| Crystal | Space group | Theory | Result | lab value |
|---|---|---|---|---|
| vacancy-ordered double perovskite K$_2$PdBr$_6$ | - | r2SCAN+rVV10 | electron DOS mass 0.83 m_e; electron effective mass in the lightest direction 0.418 m_e; electron effective mass in the heaviest direction 0.418 m_e; vertical energy gap from the conduction band edge to the next band up 1.29 eV; hole DOS mass 5.384 m_e; lowest hole effective mass in any crystal direction 1.31 m_e | - |
| K$_2$AgAsCl$_6$ | Fm-3m, no. 225 | r²SCAN | electron DOS mass 0.875 m_e; electron effective mass in the lightest direction 0.351 m_e; electron effective mass in the heaviest direction 0.351 m_e; vertical energy gap from the conduction band edge to the next band up 2.31 eV; hole DOS mass 1.156 m_e; lowest hole effective mass in any crystal direction 0.432 m_e | - |
| GaSe | P2/m, no. 10 | r2SCAN+rVV10 | electron DOS mass 0.60 m_e; electron effective mass in the lightest direction 0.33 m_e; electron effective mass in the heaviest direction 0.40 m_e; vertical energy gap from the conduction band edge to the next band up 1.36 eV; hole DOS mass 2.38 m_e; lowest hole effective mass in any crystal direction 0.51 m_e | GaSe (phase not stated): electron mass = 0.3 m_e (along c, direct-gap conduction band minimum), hole mass = 0.5 m_e (density-of-states, approximate value, p-type, Hall constant) |
| Ra2Pb(BO3)2 | C2/m | r²SCAN | electron DOS mass 1.49 m_e; electron effective mass in the lightest direction 0.64 m_e; electron effective mass in the heaviest direction 1.71 m_e; vertical energy gap from the conduction band edge to the next band up 1.04 eV; hole DOS mass 3.02 m_e; lowest hole effective mass in any crystal direction 0.63 m_e | - |
| Cd2AuAlTe4 | I-42m | r2SCAN+rVV10 | electron DOS mass 0.09 m_e; electron effective mass in the lightest direction 0.09 m_e; electron effective mass in the heaviest direction 0.10 m_e; vertical energy gap from the conduction band edge to the next band up 1.44 eV; hole DOS mass 0.73 m_e; lowest hole effective mass in any crystal direction 0.43 m_e | - |
| LaAgO$_2$ | P2$_1$/c, no. 14 | r²SCAN | electron DOS mass 0.80 m_e; electron effective mass in the lightest direction 0.70 m_e; electron effective mass in the heaviest direction 1.03 m_e; vertical energy gap from the conduction band edge to the next band up 1.83 eV; hole DOS mass 1.28 m_e; lowest hole effective mass in any crystal direction 0.77 m_e | - |
| clinopyroxene CaZnGe$_2$O$_6$ | C2/c, no. 15 | r²SCAN | electron DOS mass 0.36 m_e; electron effective mass in the lightest direction 0.35 m_e; electron effective mass in the heaviest direction 0.38 m_e; vertical energy gap from the conduction band edge to the next band up 2.37 eV; hole DOS mass 8.41 m_e; lowest hole effective mass in any crystal direction 2.33 m_e | - |
| double perovskite Ba$_2$MgTeO$_6$ | - | r2SCAN+rVV10 | electron DOS mass 0.38 m_e; electron effective mass in the lightest direction 0.38 m_e; electron effective mass in the heaviest direction 0.38 m_e; vertical energy gap from the conduction band edge to the next band up 2.72 eV; hole DOS mass 6.90 m_e; lowest hole effective mass in any crystal direction 2.08 m_e | - |
| ZnIn$_2$S$_4$ | P2$_1$/m, no. 11 | r2SCAN+rVV10 | electron DOS mass 0.20 m_e; electron effective mass in the lightest direction 0.19 m_e; electron effective mass in the heaviest direction 0.22 m_e; vertical energy gap from the conduction band edge to the next band up 0.56 eV; hole DOS mass 2.63 m_e; lowest hole effective mass in any crystal direction 0.39 m_e | - |
| Zn2ZrO4 | R-3m | r2SCAN+rVV10 | electron DOS mass 0.43 m_e; electron effective mass in the lightest direction 0.44 m_e; electron effective mass in the heaviest direction 0.50 m_e; vertical energy gap from the conduction band edge to the next band up 0.27 eV; hole DOS mass 3.78 m_e; lowest hole effective mass in any crystal direction 1.38 m_e | - |
| ScOI | R-3m, no. 166 | r²SCAN | electron DOS mass 4.22 m_e; electron effective mass in the lightest direction 1.05 m_e; electron effective mass in the heaviest direction 32.68 m_e; vertical energy gap from the conduction band edge to the next band up 1.02 eV; hole DOS mass 1.69 m_e; lowest hole effective mass in any crystal direction 0.47 m_e | - |
| CaAl2Si2-type BaCd$_2$As$_2$ | P-3m1, no. 164 | r2SCAN+rVV10 | electron DOS mass 0.43 m_e; electron effective mass in the lightest direction 0.09 m_e; electron effective mass in the heaviest direction 4.70 m_e; vertical energy gap from the conduction band edge to the next band up 1.16 eV; hole DOS mass 0.71 m_e; lowest hole effective mass in any crystal direction 0.30 m_e | - |
| wurtzite-derived BeSiN$_2$ | - | r²SCAN | electron DOS mass 0.78 m_e; electron effective mass in the lightest direction 0.36 m_e; electron effective mass in the heaviest direction 0.60 m_e; vertical energy gap from the conduction band edge to the next band up 0.62 eV; hole DOS mass 2.46 m_e; lowest hole effective mass in any crystal direction 1.00 m_e | - |
| Na$_4$OI$_2$ | I4/mmm, no. 139 | r2SCAN+rVV10 | electron DOS mass 0.29 m_e; electron effective mass in the lightest direction 0.30 m_e; electron effective mass in the heaviest direction 0.30 m_e; vertical energy gap from the conduction band edge to the next band up 1.57 eV; hole DOS mass 8.62 m_e; lowest hole effective mass in any crystal direction 4.60 m_e | - |
| Sr$_2$Pb | Pnma, no. 62 | r2SCAN+rVV10 | electron DOS mass 0.25 m_e; electron effective mass in the lightest direction 0.11 m_e; electron effective mass in the heaviest direction 0.34 m_e; vertical energy gap from the conduction band edge to the next band up 0.02 eV; hole DOS mass 0.61 m_e; lowest hole effective mass in any crystal direction 0.10 m_e | - |
| Ge$_3$(BO$_3$)$_2$ | R-3c, no. 167 | r2SCAN+rVV10 | electron DOS mass 10.05 m_e; electron effective mass in the lightest direction 2.18 m_e; electron effective mass in the heaviest direction 7.15 m_e; vertical energy gap from the conduction band edge to the next band up 0.03 eV; hole DOS mass 11.59 m_e; lowest hole effective mass in any crystal direction 2.33 m_e | - |
| ReGaSi | P4/nmm, no. 129 | r2SCAN+rVV10 | electron DOS mass 1.37 m_e; electron effective mass in the lightest direction 0.39 m_e; electron effective mass in the heaviest direction 0.61 m_e; vertical energy gap from the conduction band edge to the next band up 1.97 eV; hole DOS mass 1.19 m_e; lowest hole effective mass in any crystal direction 0.25 m_e | - |
| Cs$_2$HgCdCl$_6$ | Fm-3m, no. 225 | r2SCAN+rVV10 | electron DOS mass 0.23 m_e; electron effective mass in the lightest direction 0.23 m_e; electron effective mass in the heaviest direction 0.23 m_e; vertical energy gap from the conduction band edge to the next band up 5.00 eV; hole DOS mass 4.20 m_e; lowest hole effective mass in any crystal direction 0.67 m_e | - |
| LiReO$_4$ | P2/c, no. 13 | r²SCAN | electron DOS mass 2.72 m_e; electron effective mass in the lightest direction 1.30 m_e; electron effective mass in the heaviest direction 14.56 m_e; vertical energy gap from the conduction band edge to the next band up 0.28 eV; hole DOS mass 7.14 m_e; lowest hole effective mass in any crystal direction 2.02 m_e | - |
| CsMo$_2$SbO$_8$ | Pcc2, no. 27 | r²SCAN | electron DOS mass 6.14 m_e; electron effective mass in the lightest direction 2.17 m_e; electron effective mass in the heaviest direction 13.82 m_e; vertical energy gap from the conduction band edge to the next band up 0.08 eV; hole DOS mass 2.62 m_e; lowest hole effective mass in any crystal direction 0.63 m_e | - |
| Ga$_3$AsP$_2$ | I-4m2, no. 119 | r²SCAN | electron DOS mass 1.226 m_e; electron effective mass in the lightest direction 0.27 m_e; electron effective mass in the heaviest direction 0.36 m_e; vertical energy gap from the conduction band edge to the next band up 0.44 eV; hole DOS mass 1.029 m_e; lowest hole effective mass in any crystal direction 0.38 m_e | - |
| BaCdO$_2$ | Pnma, no. 62 | r²SCAN | electron DOS mass 0.33 m_e; electron effective mass in the lightest direction 0.332 m_e; electron effective mass in the heaviest direction 0.348 m_e; vertical energy gap from the conduction band edge to the next band up 1.74 eV; hole DOS mass 3.944 m_e; lowest hole effective mass in any crystal direction 0.734 m_e | - |
| La$_3$Zn$_2$Sb$_3$O$_{14}$ | R-3m, no. 166 | r²SCAN | electron DOS mass 0.38 m_e; electron effective mass in the lightest direction 0.38 m_e; electron effective mass in the heaviest direction 0.42 m_e; vertical energy gap from the conduction band edge to the next band up 1.16 eV; hole DOS mass 3.28 m_e; lowest hole effective mass in any crystal direction 1.09 m_e | - |
| ZrBr$_2$ | P6$_3$/mmc, no. 194 | r²SCAN | electron DOS mass 2.09 m_e; electron effective mass in the lightest direction 0.65 m_e; electron effective mass in the heaviest direction 0.65 m_e; vertical energy gap from the conduction band edge to the next band up 0.60 eV; hole DOS mass 1.39 m_e; lowest hole effective mass in any crystal direction 0.48 m_e | - |
| Al$_4$CO$_4$ | Cm, no. 8 | r²SCAN | electron DOS mass 0.39 m_e; electron effective mass in the lightest direction 0.37 m_e; electron effective mass in the heaviest direction 0.43 m_e; vertical energy gap from the conduction band edge to the next band up 2.72 eV; hole DOS mass 9.95 m_e; lowest hole effective mass in any crystal direction 3.46 m_e | - |
| LiSr$_2$CuAs$_2$ | P-6m2, no. 187 | r2SCAN+rVV10 | electron DOS mass 2.257 m_e; electron effective mass in the lightest direction 0.43 m_e; electron effective mass in the heaviest direction 5.049 m_e; vertical energy gap from the conduction band edge to the next band up 0.14 eV; hole DOS mass 0.56 m_e; lowest hole effective mass in any crystal direction 0.211 m_e | - |
| MgZnSi$_2$O$_6$ | Pbcn, no. 60 | r²SCAN | electron DOS mass 0.48 m_e; electron effective mass in the lightest direction 0.46 m_e; electron effective mass in the heaviest direction 0.51 m_e; vertical energy gap from the conduction band edge to the next band up 1.74 eV; hole DOS mass 11.87 m_e; lowest hole effective mass in any crystal direction 8.91 m_e | - |
| InCrBr$_3$ | C2/c, no. 15 | r2SCAN+rVV10 | electron DOS mass 4.29 m_e; electron effective mass in the lightest direction 1.99 m_e; electron effective mass in the heaviest direction 11.47 m_e; vertical energy gap from the conduction band edge to the next band up 0.34 eV; hole DOS mass 7.58 m_e; lowest hole effective mass in any crystal direction 2.70 m_e | - |
| PtGeTe | P2$_1$3, no. 198 | r2SCAN+D4 | electron DOS mass 2.74 m_e; closest approach in energy of the next band to the lowest conduction band in the vicinity of the CBM 0.00 eV; electron effective mass in the lightest direction 0.97 m_e; electron effective mass in the heaviest direction 0.97 m_e; vertical energy gap from the conduction band edge to the next band up 0.02 eV; hole DOS mass 1.33 m_e | - |
| β-SrCN$_2$ | - | r²SCAN | electron DOS mass 0.593 m_e; electron effective mass in the lightest direction 0.53 m_e; electron effective mass in the heaviest direction 0.762 m_e; smallest direct gap between the first and second conduction bands near the band edge 3.41 eV; hole DOS mass 2.323 m_e; lowest hole effective mass in any crystal direction 0.648 m_e | - |
| SnO | C2/c, no. 15 | r²SCAN | electron DOS mass 0.40 m_e; electron effective mass in the lightest direction 0.20 m_e; electron effective mass in the heaviest direction 0.75 m_e; vertical energy gap from the conduction band edge to the next band up 0.43 eV; hole DOS mass 0.66 m_e; lowest hole effective mass in any crystal direction 0.27 m_e | - |
| KPb$_2$Se$_2$Br | I4/mmm, no. 139 | r²SCAN | electron DOS mass 0.97 m_e; electron effective mass in the lightest direction 0.16 m_e; electron effective mass in the heaviest direction 2.81 m_e; vertical energy gap from the conduction band edge to the next band up 0.44 eV; hole DOS mass 0.93 m_e; lowest hole effective mass in any crystal direction 0.16 m_e | - |